Simulation summary

We ran r2SCAN on Zr2Ni3CuGa2 [P3m1, No. 156] and found that its cell volume V (Z = 1) is 116.6 Å³.

We ran PET-MAD-S 1.6 (machine-learned potential) on ordered MgYCuAs1.5P0.5 [Cm, No. 8] and found that its cell volume V is 404.1 Å³ and its number of atoms in the cell is 20.

When SrSi2-type barium silicide is calculated with PET-OMat-S (machine-learned potential), the cell volume V (Z = 4) is 310.6 Å³.

We ran r²SCAN+rVV10 on CdSnSe3 [C2221] and found that its cell volume V (Z = 4) is 591.2 Å³.

We ran r2SCAN on Sc7O6N2 [Cmcm] and found that its cell volume V is 667.8 Å³ and its number of atoms in the cell is 60.

We ran r2SCAN on Ba2RhPt3In4 [P-4m2, No. 115] and found that its cell volume V (10 atoms) is 241.8 Å³ and its volume per atom is 24.18 Å³.

We ran HSE06 on BaGeS2O8 [R-3m, No. 166] and found that its cell volume V (hexagonal axes, Z = 3) is 471.3 Å³.

When BaHo2PdO5 [P4/mbm, No. 127] is calculated with r²SCANh, the cell volume V (Z = 2) is 243.9 Å³.

We ran rev-vdW-DF2 on AuPbBi [F-43m, No. 216] and found that its cell volume V is 356.4 Å³ and its number of formula units Z is 4.

When MgPd5Zn2 [I4/mmm, No. 139] is calculated with GAM, the cell volume V (Z = 2) is 250.8 Å³.

We ran PBEsol on In2CN2O2 [P63/mmc, No. 194] and found that its cell volume V is 174.4 Å³ and its number of formula units Z is 2.

When K2NbBr2I4 [I4/mmm] is calculated with vdW-DF3-opt2, the cell volume V is 646.7 Å³, the number of atoms in the cell is 18 and the volume per atom is 35.93 Å³.

When MgInGaSe4 [I-4] is calculated with r²SCAN+rVV10, the cell volume V (Z = 2) is 369.2 Å³.

When LiLa2RuO6 [P21/c, No. 14] is calculated with HSE06, the cell volume V (20 atoms) is 246.8 Å³.

We ran rev-vdW-DF2 on PdS6Br2 [P-1, No. 2] and found that its cell volume V is 210.8 Å³ and its number of atoms in the cell is 9.

We ran SevenNet-0 (machine-learned potential) on Au2S3 [Fdd2] and found that its cell volume V is 896.2 Å³ and its number of atoms in the cell is 40.

We ran r²SCANh on HoIr2 [Fd-3m, No. 227] and found that its cell volume V is 420.0 Å³ and its number of atoms in the cell is 24.

When LaB6 (lanthanum hexaboride) [Pm-3m, No. 221] is calculated with WC, the cell volume V (7 atoms) is 70.53 Å³ and the volume per atom is 10.08 Å³.

We ran PET-MAD-S 1.6 (machine-learned potential) on MgCd2Te3 [Imm2, No. 44] and found that its cell volume V (12 atoms) is 415.7 Å³.

When Mg3SnO [Pm-3m] is calculated with PBE, the cell volume V (Z = 1) is 84.61 Å³ and the volume per atom is 16.92 Å³.

When TiWN2 [Pmm2, No. 25] is calculated with PET-OMAD-S (machine-learned potential), the cell volume V is 38.79 Å³ and the number of formula units Z is 1.

When MnSeO5 [C2/c, No. 15] is calculated with PBE+U, the cell volume V is 373.5 Å³ and the number of formula units Z is 4.

We ran PET-MAD-S 1.6 (machine-learned potential) on CaY2Au2ZnIn3 [Imm2] and found that its cell volume V (Z = 4) is 819.9 Å³.

We ran r2SCAN on Ca2Ag3Ga [Cm, No. 8] and found that its cell volume V (Z = 2) is 269.8 Å³ and its volume per atom is 22.48 Å³.